First-principles data

Sr2HfS4 in Pbam / r2SCANh / unit cell volume 349.3 Å³ / number of formula units Z 2 / volume per atom 24.95 Å³
Mg5NiMnO8 in Immm / PBE / unit cell volume 292.8 Å³ / number of formula units Z 2
TiVS4 in I4_1md / MACE-MPA-0 (machine-learned potential) / volume of the conventional unit cell 441.9 Å³ / number of formula units Z 4 / volume per atom 18.41 Å³
TlCd2BO3BrCl in R3 / r²SCAN / unit cell volume (hexagonal axes) 691.8 Å³ / number of atoms in the cell 27
LaNi2Ge2 in I4/mmm / PET-OMAD-S (machine-learned potential) / volume of the unit cell (10 atoms) 168.9 Å³
Rh2AgSn4 in R-3m / PBEsol / cell volume V (hexagonal axes, 21 atoms) 436.0 Å³
GdPtCrO6 in P-31c / r²SCAN / conventional cell volume (18 atoms) 218.9 Å³ / volume per atom 12.16 Å³
AgInSn in P6_3mc / LDA / cell volume V 139.4 Å³ / number of formula units Z 2 / volume per atom 23.23 Å³
Nb8SiO22 in C2 / r2SCANh / unit cell volume (62 atoms) 819.6 Å³
In2Ga2PSb3 in R-3m / PBEsol / cell volume (hexagonal axes) 563.1 Å³ / number of atoms in the cell 24
LaVAl2 in R-3m / r²SCAN / unit cell volume (hexagonal axes, 36 atoms) 757.1 Å³ / volume per atom 21.03 Å³
Li2CeThSe4 in P2/m / r²SCAN / unit cell volume 198.6 Å³ / number of atoms in the cell 8 / volume per atom 24.82 Å³